PbIn4 [C2/m]
functional: SG4
DOS within ~0.4 eV of EF: 0.454 states/eV per atom

Si (100)/ErSi interface, with Ti segregated at the interface
functional: r²SCAN
specific interfacial energy: 0.78 J/m2

indium(III) phosphide, Zn–H defect pair (Zn_In–H_i)
functional: HSE
M_tot (q = 0): 0 μ_B

TiCu2Te3 [C2/m]
functional: r²SCAN + SOC
remark: The undoped crystal's own electrons and holes change the coefficient by 10 μV/K or more up to 10²⁰ per cm³ at 300 K, up to 10²⁰ at 600 K and up to 10²⁰ at 900 K, and the second set's often at heavier doping and lower temperature too. Those values hang on the overlap, and on giving electrons and holes the same relaxation time. r2SCAN can close a real gap
zero-doping Seebeck coefficient at 300 K in the third most conductive principal direction: -19 μV K⁻¹
zero-doping Seebeck coefficient at 600 K in the third most conductive principal direction: 29 μV K⁻¹
zero-doping Seebeck coefficient at 900 K in the third most conductive principal direction: 46 μV K⁻¹

In3Nb12Ta [Pmmm]
functional: r²SCAN
Ta-site Vzz: -1.34 ×10²¹ V/m²
quadrupole asymmetry parameter for tantalum: 0.25
absolute value of the nuclear quadrupole coupling constant of tantalum: 103 MHz
highest NQR transition frequency for Ta: 21.9 MHz

InAg5Ca [I-4m2]
functional: r²SCAN
ρλ product along the least favorable axis: 14.6 ×10⁻¹⁶ Ω m²

GeSi2 [I41/amd]
functional: GGA-PBEsol
remark: without LO-TO splitting
highest Γ-point phonon frequency: 481 cm⁻¹

PtMg11La [C2/m]
functional: r²SCAN
density of states at the Fermi level: 0.49 per eV per atom

Hf5Sc3As8 [R-3m]
functional: r²SCAN
ΔEf: -1.30 eV/atom

SnFe2CaO6 [R3]
functional: r²SCAN+U
per-atom electron population of the occupied O(2p) states: 5.2
barycentre of the filled part of the O 2p band referenced to the valence band edge Ev: -2.44 eV

NbIrSr2O6 [C2/m], conduction-band electrons
functional: HSE06 + SOC
(PF/τ)_max (300 K): 22 ×10¹⁰ W/(m K² s)
(PF/τ)_max (600 K): 42 ×10¹⁰ W/(m K² s)
(PF/τ)_max (900 K): 54 ×10¹⁰ W/(m K² s)

barium disilicide [P63mc]
functional: GGA-PBEsol
remark: doubtful
ab-plane electron-phonon resistivity at 300 K: 59.28 micro-ohm cm
c-axis electron-phonon resistivity at 300 K: 62.91 micro-ohm cm
electron-phonon coupling strength λ: 0.185
electron mean free path at 300 K: 10.66 nm